Simulation summary

Compound & Space group & System & Method & Remark & Result & experimental value \\
\hline
Cs$_{2}$H$_{2}$Te & C2/c, #15 & ε$_{biax}$ = +1% in the (010) plane & DD-r2SCANH & - & calculated smallest direct gap 4.836 eV & - \\
CsPbTaO$_{4}$ & P2$_{1}$/m, #11 & - & r2SCAN+rVV10 & - & Ta-site V$_{zz}$ 10.8 ×10²¹ V/m²; η$_{Q}$(Ta) 0.42; magnitude of the Ta quadrupole coupling constant 825 MHz; highest ν$_{NQR}$(Ta) 173 MHz & - \\
RbMgSbS$_{3}$ & P2$_{1}$/m, #11 & - & r2SCAN+rVV10 & - & Rb-site V$_{zz}$ -3.20 ×10²¹ V/m²; η$_{Q}$(Rb) 0.08; magnitude of the Rb quadrupole coupling constant 10.3 MHz; highest ν$_{NQR}$(Rb) 5.16 MHz; Mg-site V$_{zz}$ 0.69 ×10²¹ V/m²; η$_{Q}$(Mg) 0.76 & - \\
LaInTeO$_{6}$ & P312, #149 & - & r2SCAN meta-GGA & signs depend on the cell's orientation & optical-phonon contribution to the Pockels tensor element r$_{22}$ 1.30 pm/V; optical-phonon contribution to the Pockels tensor element r$_{41}$ 0.47 pm/V & - \\
AmV2O5 & Pmmn & - & r2SCAN+U & - & V–O nearest-neighbor distance 1.69 angstrom; Am–O nearest-neighbor distance 2.40 angstrom & - \\
NiCuSn4 & P4/mmm & - & rSCAN & doubtful: it includes the strain energy of another functional's geometry & ΔH$_{f}$ 0.0 eV/atom & - \\
C$_{24}$H$_{20}$N$_{2}$O$_{10}$Pb$_{2}$ & P$\bar{1}$, #2 & - & r2SCAN+rVV10 & - & electron effective mass 2.30 m0 & - \\
Ba4Mn3O7(BO3) & Amm2 & - & r2SCAN+U & - & √⟨u_a²⟩ of Ba at 298 K 0.072 angstrom; b-axis RMS displacement of Ba at 298 K 0.077 angstrom; root-mean-square displacement of barium along the c axis at 298 K 0.075 angstrom; √⟨u_a²⟩ of Mn at 298 K 0.056 angstrom; b-axis RMS displacement of Mn at 298 K 0.066 angstrom; root-mean-square displacement of manganese along the c axis at 298 K 0.063 angstrom & - \\
C6H6BFO2 & P21/c & - & MS1 & - & calculated smallest direct gap 4.209 eV & - \\
Ti$_{3}$InAl$_{2}$ & P4/mmm, #123 & - & r2SCAN meta-GGA & - & absorption cross section per unit volume of a small sphere in water from 400 to 700 nm 16 μm²/μm³; absorption cross section per unit volume of a small sphere in water from 700 to 1350 nm 6.6 μm²/μm³ & - \\
Ru$_{3}$Ir & P6$_{3}$/mmc, #194 & - & r2SCAN meta-GGA & - & mass density 15.02 g cm⁻³; atomization energy per atom 6.49 eV/atom; N(E$_{F}$) 0.888 per eV per atom & - \\
RbBeSnCl$_{5}$ & C2/c, #15 & - & r2SCAN+rVV10 & - & mean atoms-in-molecules (AIM) charge on Rb 0.88 e; mean atoms-in-molecules (AIM) charge on Be 1.73 e; mean atoms-in-molecules (AIM) charge on Sn 1.37 e; mean atoms-in-molecules (AIM) charge on Cl -0.79 e & - \\
tetragonal WO$_{3}$(001)/tetragonal SnO(001) interface & - & - & r2SCAN+rVV10 & - & ideal work of separation 0.55 J/m2; shortest nearest-neighbor distance across the interface 2.98 angstrom; potential step due to the interface dipole 2.24 eV & - \\
HgCdAsBr & Pmma, #51 & - & r2SCAN+rVV10 & - & exfoliation energy 22.8 meV/Å^2; exfoliation energy E$_{exf}$ 73 meV per atom; monolayer E$_{vac}$ − E$_{VBM}$ 5.80 eV & - \\
Cu$_{2}$Al$_{2}$SeS$_{3}$ & C2, #5 & antisite Al on the Cu sublattice (Al$_\text{Cu}$) & r2SCAN with HSE06 band edges & - & zero-phonon line energy E$_{ZPL}$ for capture of a hole by the defect with charge 0 1.52 eV; relaxation energy E$_{rel}$ (hole capture, initial charge 0) 0.76 eV; avg. phonon energy (h⁺ capture at q = 0) 28 meV; ΔE$_{b}$ (classical, nonradiative hole capture, q = 0) 0.19 eV; luminescence peak if a centre of charge 0 captures a hole radiatively 0.76 eV; full width at half maximum of the emission band at 300 K for hole capture at charge 0 0.49 eV & - \\
amorphous Mo56Fe27Zr11W6 & - & - & r2SCAN meta-GGA & a learned potential made the glass; some cells are partly ordered & harmonic heat capacity at 100 K 0.179 J/(g K); harmonic heat capacity at 150 K 0.224 J/(g K); harmonic heat capacity at 200 K 0.245 J/(g K); harmonic heat capacity at 250 K 0.256 J/(g K); harmonic heat capacity at 300 K 0.262 J/(g K); harmonic heat capacity at 400 K 0.269 J/(g K) & - \\
Sr2BiInSe5 & Cmc21 & - & r2SCAN+rVV10 & - & electron effective mass along [100] 0.16 m0; effective mass of electrons along the crystallographic c axis 0.27 m0; electron effective mass along [010] 0.49 m0 & - \\
MgGaAlSe$_{4}$ & I$\bar{4}$, #82 & p-type carriers & HSE06 with spin–orbit coupling & - & maximum S²σ/τ at 300 K 11 ×10¹⁰ W/(m K² s); maximum S²σ/τ at 600 K 29 ×10¹⁰ W/(m K² s); maximum S²σ/τ at 900 K 41 ×10¹⁰ W/(m K² s) & - \\
W$_{4}$Re$_{3}$CN$_{2}$ & P$\bar{6}$m2, #187 & - & r2SCAN meta-GGA & - & mass density 18.19 g cm⁻³; energy relative to competing phases 40 meV per atom; atomization energy per atom 7.37 eV/atom; N(E$_{F}$) 0.37 per eV per atom & - \\
Pb$_{2}$Y$_{2}$O$_{7}$ & Fd$\bar{3}$m, #227 & - & r2SCAN shifted to the HSE06 gap & - & RI (long-wavelength limit) 2.15; optical dielectric constant 4.64; index of refraction n for 589 nm light 2.25; photon energy hν at the 1 per micron onset of direct absorption 3.10 eV; calculated absorption onset energy minus bandgap 0.78 eV; photon energy hν at the 10 per micron onset of direct absorption 3.55 eV & - \\
ZrTi$_{2}$Mo$_{18}$Se$_{24}$ & P$\bar{1}$, #2 & - & r2SCAN meta-GGA & - & bulk elastic modulus 58 GPa & - \\
Na3YPu2S6 & C2/m & - & r2SCAN meta-GGA & - & a-axis hole effective mass 1.2 m0; m$_{h}$* (∥ b) 3.1 m0; effective mass of holes along c* 15 m0 & - \\
SrCaGa$_{2}$ & Amm2, #38 & - & r2SCAN meta-GGA & metallic, and in good metals electrons carry most of the heat & K/G 1.65; longitudinal elastic wave velocity (v$_{l}$) 4.07 km/s; transverse elastic wave velocity v$_{t}$ 2.36 km/s; average elastic wave velocity v$_{m}$ 2.62 km/s; Debye temperature 254 K; κ$_{min}$ 0.52 W/mK & - \\
anatase-type SnO$_{2}$ & I4$_{1}$/amd, #141 & - & DFT (PBEsol) & - & ΔH$_{f}$ -1.7 eV/atom & SnO2 (tetragonal, P42/mnm): formation enthalpy -577.6 kJ/mol (298.15 K) \\